Simulation summary

CdZn7S6Se2 [P3m1] by MACE-MPA-0 (machine-learned potential) → unit cell volume 348.4 Å³, number of formula units Z 1
Pd2Si [P6_3/mmc] by r2SCAN → cell volume V 84.92 Å³, number of formula units Z 2, volume per atom 14.15 Å³
BaMgSbAs [P4/nmm] by r2SCAN → unit cell volume 236.4 Å³, number of atoms in the cell 8
CdTiBr6 [R-3] by SevenNet-l3i5 (machine-learned potential) → unit-cell volume (hexagonal axes) 722.8 Å³, number of atoms in the cell 24